{"compound": "LiMnNpS4", "space_group": "C2/c, #15", "method": "DFT (r2SCAN)", "electron density of states mass [m_e]": 1.1, "effective density of conduction states at 300 K [per cm³]": 2.9e+19, "distance to the next conduction band of its spin [eV]": 0.07, "distance to the conduction bottom of the other spin [eV]": 0.98, "hole mass [m_e]": 1.4, "hole density of states mass [m_e]": 1.9}
{"compound": "KCaBe2(BO3)2F", "space_group": "P-31c", "method": "DFT (r2SCAN)", "electron density of states mass [m_e]": 0.59, "effective density of conduction states at 300 K [per cm³]": 1.1e+19, "distance to the next conduction band [eV]": 0.71, "hole mass [m_e]": 3.6, "hole density of states mass [m_e]": 11, "effective density of valence states at 300 K [per cm³]": 9.7e+20}
{"compound": "Rb2SrPuO4", "space_group": "P2/m, #10", "method": "DFT (r2SCAN)", "electron density of states mass [m_e]": 5.3, "effective density of conduction states at 300 K [per cm³]": 3e+20, "distance to the next conduction band of its spin [eV]": 0.04, "hole mass [m_e]": 17, "hole density of states mass [m_e]": 12, "effective density of valence states at 300 K [per cm³]": 1e+21}
{"compound": "RaBi2O6", "space_group": "P-31m, #162", "method": "DFT (r2SCAN)", "electron density of states mass [m_e]": 0.43, "effective density of conduction states at 300 K [per cm³]": 7e+18, "distance to the next conduction band [eV]": 2.09, "hole mass [m_e]": 3.1, "hole density of states mass [m_e]": 11, "effective density of valence states at 300 K [per cm³]": 9.5e+20}
{"compound": "lead chloride iodide (PbICl)", "space_group": "Pnma, #62", "method": "r²SCAN+rVV10", "electron density of states mass [m_e]": 1.4, "effective density of conduction states at 300 K [per cm³]": 4.1e+19, "distance to the next conduction band [eV]": 0.00, "hole mass [m_e]": 1.7, "hole density of states mass [m_e]": 4.0, "effective density of valence states at 300 K [per cm³]": 2e+20}
{"compound": "RbYbSb", "space_group": "P4/nmm", "method": "r²SCAN+rVV10", "electron density of states mass [m_e]": 1.1, "effective density of conduction states at 300 K [per cm³]": 2.9e+19, "distance to the next conduction band [eV]": 0.00, "distance to the next valence band [eV]": 0.00}
{"compound": "YAlGeO5", "space_group": "C2/c, #15", "method": "DFT (r2SCAN)", "electron density of states mass [m_e]": 0.45, "effective density of conduction states at 300 K [per cm³]": 7.6e+18, "distance to the next conduction band [eV]": 1.16, "hole mass [m_e]": 3.1, "hole density of states mass [m_e]": 5.4, "effective density of valence states at 300 K [per cm³]": 3.1e+20}
{"compound": "K4YNp3O12", "space_group": "Im-3m, #229", "method": "DFT (r2SCAN)", "electron density of states mass [m_e]": 4.7, "effective density of conduction states at 300 K [per cm³]": 2.6e+20, "distance to the next conduction band of its spin [eV]": 0.00, "hole mass [m_e]": 7.9, "hole density of states mass [m_e]": 5.7, "effective density of valence states at 300 K [per cm³]": 3.4e+20}
{"compound": "SrMg3TiN4", "space_group": "Cm, #8", "method": "DFT (r2SCAN)", "electron density of states mass [m_e]": 4.0, "effective density of conduction states at 300 K [per cm³]": 2e+20, "distance to the next conduction band [eV]": 0.36, "hole mass [m_e]": 1.6, "hole density of states mass [m_e]": 3.3, "effective density of valence states at 300 K [per cm³]": 1.5e+20}
{"compound": "RbSn", "space_group": "I41/acd, #142", "method": "DFT (r2SCAN)", "electron density of states mass [m_e]": 1.5, "effective density of conduction states at 300 K [per cm³]": 4.5e+19, "distance to the next conduction band [eV]": 0.00, "hole mass [m_e]": 0.78, "hole density of states mass [m_e]": 0.65, "effective density of valence states at 300 K [per cm³]": 1.3e+19}
{"compound": "UO2(H2PO2)2·H2O", "space_group": "P21/c, #14", "method": "r²SCAN+rVV10", "electron density of states mass [m_e]": 49, "effective density of conduction states at 300 K [per cm³]": 8.6e+21, "distance to the next conduction band [eV]": 0.00, "hole mass [m_e]": 4.5, "hole density of states mass [m_e]": 3.6, "effective density of valence states at 300 K [per cm³]": 1.7e+20}
{"compound": "Sm3MnGaS7", "space_group": "P63, #173", "method": "DFT (r2SCAN)", "electron density of states mass [m_e]": 3.4, "effective density of conduction states at 300 K [per cm³]": 1.6e+20, "distance to the next conduction band of its spin [eV]": 0.01, "hole mass [m_e]": 2.3, "hole density of states mass [m_e]": 3.8, "effective density of valence states at 300 K [per cm³]": 1.8e+20}
{"compound": "CdHF", "space_group": "Fmmm, #69", "method": "r²SCAN+rVV10", "electron density of states mass [m_e]": 0.26, "effective density of conduction states at 300 K [per cm³]": 3.4e+18, "distance to the next conduction band [eV]": 4.75, "hole mass [m_e]": 0.28, "hole density of states mass [m_e]": 0.46, "effective density of valence states at 300 K [per cm³]": 7.7e+18}
{"compound": "BaIn2O4", "space_group": "P21/c", "method": "DFT (r2SCAN)", "electron density of states mass [m_e]": 0.29, "effective density of conduction states at 300 K [per cm³]": 3.9e+18, "distance to the next conduction band [eV]": 1.14, "hole mass [m_e]": 2.1, "hole density of states mass [m_e]": 5.4, "effective density of valence states at 300 K [per cm³]": 3.2e+20}
{"compound": "Sr6PaO8", "space_group": "Fm-3m", "method": "DFT (r2SCAN)", "electron density of states mass [m_e]": 1.4, "effective density of conduction states at 300 K [per cm³]": 4.3e+19, "distance to the next conduction band of its spin [eV]": 0.00, "hole mass [m_e]": 4.7, "hole density of states mass [m_e]": 2.9, "effective density of valence states at 300 K [per cm³]": 1.3e+20}
{"compound": "In5Br4Cl", "space_group": "R-3m, #166", "method": "r²SCAN+rVV10", "electron density of states mass [m_e]": 0.30, "effective density of conduction states at 300 K [per cm³]": 4.2e+18, "distance to the next conduction band [eV]": 0.95, "hole mass [m_e]": 0.30, "hole density of states mass [m_e]": 0.65, "effective density of valence states at 300 K [per cm³]": 1.3e+19}